Simulation summary

According to LDA, SnGe (space group Amm2, no. 38) has a cell volume V of 353.9 Å³ and a number of formula units Z of 8.

At the r²SCAN level, Ag<sub>3</sub>Pd (space group I4/mmm, no. 139) shows a unit-cell volume of 133.0 Å³, a number of atoms in the cell of 8 and a volume per atom of 16.62 Å³.

According to r²SCAN, VMoF6 (space group R-3) has a cell volume (hexagonal axes, 24 atoms) of 313.7 Å³ and a volume per atom of 13.07 Å³.

According to r²SCAN, Pt<sub>5</sub>Nb (space group Cmmm, no. 65) has a conventional cell volume (12 atoms) of 186.7 Å³.